DFT results

When Th2Pb in I4/mmm is calculated with DFT (r2SCAN), the volume is 32.1 Å³ per atom.
We ran DFT (PBE) on Ta3B7 in P6/m and found that its density is 10.85 g/cm³, its energy above competing phases is -39 meV/atom, its cohesive energy is 7.44 eV/atom and its states at Fermi level is 0.22 per eV per atom.
We ran hybrid DFT (HSE06) on rubidium lithium molybdate in Pc and found that its calculated band gap is 6.11 eV.
We ran DFT (r2SCAN) on Np2IrGa8 in P4/mmm and found that its formation energy is -0.52 eV per atom.
When beta-silicon nitride in P63/m is calculated with r2SCAN+rVV10 with independent particles and HSE06's gap, at 589 nm, the birefringence at 589 nm, if that lies below the direct gap is 0.013 and the refractive index at 589 nm, if that lies below the direct gap is 1.98.
We ran hybrid DFT (HSE06) on NaYSe2 in R-3m (same cell size and shape as NaInSe2) and found that its calculated band gap is 2.40 eV.
We ran DFT (PBEsol) on TiSi2C3 in I-4m2 (+1% biaxial strain parallel to (001)) and found that its volume is 11.3 Å³ per atom.
When TlVOF4 in P4 is calculated with DFT (r2SCAN), the net magnetic moment is 0.00 μB per atom.
When InGa2AlAs2P2 in Pm (periodic 2/2 multilayer) is calculated with DFT (PBEsol), the hole mass (harmonic mean over directions) is 0.153 m_e.
When Hf2ZrN in P63/mmc is calculated with DFT (r2SCAN), the net magnetic moment is 0.00 μB per atom.
We ran DFT (r2SCAN) on AlB2-type hafnium diboride and found that its resistivity times mean free path, ρλ (along c) is 23.79 10⁻¹⁶ Ω m².
When Dy2Ru3Ge5 in P4/mnc is calculated with DFT (r2SCAN), the density is 9.58 g/cm³, the energy above competing phases is 8 meV/atom and the states at Fermi level is 0.29 per eV per atom.
We ran r2SCAN+rVV10 on Ba3WO5Cl2 in Imm2 and found that its energy above competing phases is 62 meV/atom.
We ran DFT (r2SCAN) on LiCuPt6O8 in Pm-3 (remark: the magnetic order is undecided) and found that its net magnetic moment is 0.00 μB per atom.
When cesium magnesium iodide in P63/mmc is calculated with r2SCAN+rVV10, the hole mass in the heaviest direction is 1.55 mₑ, the holes' distance to the next band at their edge is 0.32 eV, the electrons' least distance to the next band, among the states near their edge is 0.46 eV, the holes' least distance to the next band, among the states near their edge is 0.19 eV, the distance from the electrons' edge to the other spin's is 0.00 eV and the distance from the holes' edge to the other spin's is 0.00 eV.
When Zn3SbBr3 in Pm is calculated with hybrid DFT (HSE06), the calculated least direct gap is 1.53 eV.